Computed values

formula & symmetry & theory & result \\
\hline
Y6ZnTe3Se2 & C2/m & r²SCAN+rVV10 & DOS at EF with SOC 0.35 per eV per atom \\
HfH2Se & No. 160 & r²SCAN & average electron effective mass 0.44 mₑ \\